orthorhombic Co1 Pd1 Pt1 Ru1 (space group Pmmm, no. 47) was studied in r2SCAN (remark: another spin order may be lower), where its net magnetic moment equals 4.63 μB/formula unit.

Within r2SCAN, tetragonal Fe4 Hf5 Ru1 (space group P4/mmm, no. 123) is found to have a net magnetic moment of 0.00 μB/formula unit.

Within vdW-DF3-opt2, cubic K₂PtH₆ (potassium hexahydridoplatinate) (space group Fm-3m, no. 225) is found to have a net magnetic moment of 0.00 μB/formula unit.

chalcopyrite manganese germanium diarsenide was studied in r²SCANh (remark: in its own antiferromagnetic order), where its net magnetic moment equals 0.00 μB/formula unit.

orthorhombic Co1 Ni1 Pt1 (space group Imm2, no. 44) was studied in LDA, where its net magnetic moment equals 2.76 μB/formula unit.

Within r2SCAN, trigonal Co3 Ir1 Pd4 (space group P-3m1, no. 164) is found to have a net magnetic moment of 8.4 μB/formula unit.

Within r2SCAN, tetragonal Fe7 Ni5 Pt2 (space group P4/mmm, no. 123) (remark: another spin order may be lower) is found to have a net magnetic moment of 24.35 μB/formula unit.

tetragonal Ca2 Co1 Ge2 O7 (space group P-42₁m, no. 113) was studied in PBE+U, where its net magnetic moment equals 0.00 μB/formula unit.

orthorhombic Hg2 Se1 (space group Cmcm, no. 63) was studied in r²SCAN+D4, where its net magnetic moment equals 0.00 μB/formula unit.

Within r2SCAN, triclinic Mg1 Na1 O4 Sb1 (space group P-1, no. 2) is found to have a net magnetic moment of 0.00 μB/formula unit.

Within r²SCAN+rVV10, monoclinic Hf1 Pb1 S4 Tl2 (space group C2/c, no. 15) is found to have a net magnetic moment of 0.00 μB/formula unit.

Within r²SCAN+rVV10, tetragonal Co1 Sb2 Sr2 (space group I-42d, no. 122) is found to have a net magnetic moment of 0.00 μB/formula unit.

tetragonal Ag1 In1 Mn2 S4 (space group I-42m, no. 121) was studied in r2SCAN, where its net magnetic moment equals 0.00 μB/formula unit.

Within r²SCAN+rVV10, Ca3Au4P4 (space group P-3m1) is found to have a net magnetic moment of 0.00 μB/formula unit.

Within PBE+U, orthorhombic Al1 Fe1 Ga1 O4 (space group Imma, no. 74) is found to have a net magnetic moment of 0.00 μB/formula unit.

Within r2SCAN, hexagonal B8 Ti1 Zr3 (space group P6/mmm, no. 191) is found to have a net magnetic moment of 0.00 μB/formula unit.

Within PW91, orthorhombic Co2 Pd1 (space group Immm, no. 71) (remark: another spin order may be lower) is found to have a net magnetic moment of 3.79 μB/formula unit.

monoclinic Co2 Fe1 Ru1 Y4 (space group Pm, no. 6) was studied in HSE06 (remark: doubtful: the cells may be in different spin or electronic states, so their differences needn't come from the stated change; another spin order may be lower), where its net magnetic moment equals 4.51 μB/formula unit.

trigonal Be2 Mg1 N2 (space group P-3m1, no. 164) was studied in HSE06, where its net magnetic moment equals 0.00 μB/formula unit.

Within HSEsol, monoclinic Al6 C9 Mg1 Si4 (space group P2₁/c, no. 14) is found to have a net magnetic moment of 0.00 μB/formula unit.

monoclinic Ca1 Cr3 O13 P3 (space group P2₁/m, no. 11) was studied in r²SCAN+U, where its net magnetic moment equals 3.0 μB/formula unit.

Within r²SCAN+U, Mn3TeO6 (space group R3) (remark: the magnetic order is undecided) is found to have a net magnetic moment of 5.0 μB/formula unit.

BeGaAsTe (space group R3m) was studied in r²SCAN+rVV10, where its net magnetic moment equals 0.00 μB/formula unit.

hexagonal Fe1 Ni1 Sn2 (space group P6/mmm, no. 191) was studied in PBE (remark: another spin order may be lower), where its net magnetic moment equals 1.77 μB/formula unit.

Pb4Sn2Ta2O13 (space group Imm2) was studied in r2SCAN, where its net magnetic moment equals 0.00 μB/formula unit.

Within PBE, Ti2TaNbO8 (space group Immm) (remark: another spin order may be lower) is found to have a net magnetic moment of 1.46 μB/formula unit.

Within r2SCAN, tetragonal Au1 Lu1 Pt2 (space group P4/mmm, no. 123) is found to have a net magnetic moment of 0.00 μB/formula unit.

Within r2SCAN, GdTi2Os4B (space group P2/m) is found to have a net magnetic moment of 6.99 μB/formula unit.

Within PBEsol, trigonal Co3 Mg1 O4 (space group P3m1, no. 156) (remark: another spin order may be lower) is found to have a net magnetic moment of 8.60 μB/formula unit.

Within r²SCAN+rVV10, tetragonal La1 N4 P1 Zn2 (space group I-42m, no. 121) is found to have a net magnetic moment of 0.00 μB/formula unit.

Within r²SCAN+rVV10, CeAmSe3 (space group Cmcm) is found to have a net magnetic moment of 7.0 μB/formula unit.

Within r2SCAN, hexagonal Li7 Nb9 O18 (space group P-62m, no. 189) is found to have a net magnetic moment of 0.00 μB/formula unit.